Calculated properties

According to r2SCAN meta-GGA, YZnSbO [P4/nmm] has a formation enthalpy of -1.86 eV per atom.